Simulation summary

Within DFT (r2SCAN), ScMgPtGa (F-43m) is found to have an abs. cross section per particle volume (small sphere in water, 400–700 nm) of 22 μm²/μm³ and an abs. cross section per particle volume (small sphere in water, 700–1350 nm) of 4.9 μm²/μm³.
The (001) surface of HfPt2 (I4/mmm) (13.0 Å film) was studied in DFT (r2SCAN), where its work function equals 4.8 eV.